First-principles data

When orthorhombic ZnCl₂ is calculated with SevenNet-l3i5 (machine-learned potential) (remark: doubtful: it relaxed to a cell whose proportions differ from the given one's by over 8%), the volume of the unit cell is 357.8 Å³, the number of formula units Z is 4 and the volume per atom is 29.82 Å³.
When Al₄Ga₂P₅As [P3m1, #156] is calculated with r2SCAN+D3(BJ), the conventional cell volume (Z = 1) is 246.9 Å³ and the volume per atom is 20.57 Å³.
We ran PET-OMat-S+D3(BJ) (machine-learned potential) on AgLa₅S₈ [I4̄, #82] and found that its unit cell volume is 638.2 Å³, its number of formula units Z is 2 and its volume per atom is 22.79 Å³.
When LaZrN2 [R-3m] is calculated with r2SCAN+rVV10, the conventional cell volume (hexagonal axes) is 174.1 Å³, the number of atoms in the cell is 12 and the volume per atom is 14.51 Å³.
When Ge4Si5O18 [C2] is calculated with r²SCAN, the cell volume V (54 atoms) is 702.0 Å³ and the volume per atom is 13.00 Å³.
When WNbZr [Imma, #74] is calculated with GGA-PBE, the unit cell volume is 233.0 Å³ and the number of formula units Z is 4.
When Ga₄P₂AsSb [P3m1, #156] is calculated with r²SCAN, the volume of the unit cell is 183.2 Å³, the number of formula units Z is 1 and the volume per atom is 22.90 Å³.
When Pt₅P₅HS₅Cl₂ [Pc, #7] is calculated with r²SCAN, the cell volume V (Z = 2) is 747.7 Å³.
We ran r²SCAN on SbB₃P₃As [Cm, #8] and found that its volume of the conventional unit cell (Z = 2) is 272.9 Å³ and its volume per atom is 17.05 Å³.
We ran r²SCAN on Al₂Hg₅ [C2/c, #15] and found that its cell volume V (Z = 4) is 650.0 Å³ and its volume per atom is 23.21 Å³.
We ran r²SCAN on HfZr3O8 [C222] and found that its unit cell volume is 341.8 Å³ and its number of formula units Z is 2.
We ran r2SCAN+rVV10 on Cu₂TlSe₂ [P3̄m1, #164] and found that its unit-cell volume (Z = 1) is 106.7 Å³.
When NiTeSe [P3m1, #156] is calculated with PW91, the volume of the conventional unit cell (Z = 1) is 61.84 Å³ and the volume per atom is 20.61 Å³.
When Cu₂RhMg₃ [P3̄m1, #164] is calculated with rSCAN, the unit cell volume is 90.45 Å³ and the number of atoms in the cell is 6.
When Pt₃K₄S₅ [P6₃/mcm, #193] is calculated with r²SCAN, the unit cell volume (48 atoms) is 1194 Å³ and the volume per atom is 24.87 Å³.
We ran r2SCAN+rVV10 on LiYSe2 [R-3m] and found that its volume of the conventional unit cell (hexagonal axes, 12 atoms) is 273.8 Å³ and its volume per atom is 22.82 Å³.
We ran r²SCAN on CuMnP₂O₈ [P1̄, #2] and found that its volume of the unit cell (Z = 1) is 129.5 Å³.
When Ga₈Pd₃Tm₃ [Immm, #71] is calculated with r²SCAN, the unit cell volume (28 atoms) is 492.2 Å³.
We ran PET-OMAD-S (machine-learned potential) on CoSi2 [I4/mcm] and found that its conventional cell volume (Z = 4) is 141.8 Å³.
When Ni₃CoSi₈ [Pmmm, #47] is calculated with GGA-PBEsol, the volume of the unit cell (Z = 1) is 153.6 Å³.
We ran OFR2 on Au₃PdN [Pm3̄m, #221] and found that its unit cell volume is 77.36 Å³, its number of formula units Z is 1 and its volume per atom is 15.47 Å³.
We ran r2SCAN+U on NiLiO₂ [C2/m, #12] and found that its cell volume is 66.96 Å³, its number of atoms in the cell is 8 and its volume per atom is 8.370 Å³.
We ran GGA-PBEsol on Cr₇VC₄O₄ [Cm, #8] (remark: doubtful: the cells may be in different spin or electronic states, so their differences needn't come from the stated change) and found that its conventional cell volume (32 atoms) is 283.9 Å³.
We ran GGA-PBE on OsCoO₄ [F4̄3m, #216] and found that its volume of the unit cell is 591.6 Å³, its number of atoms in the cell is 24 and its volume per atom is 24.65 Å³.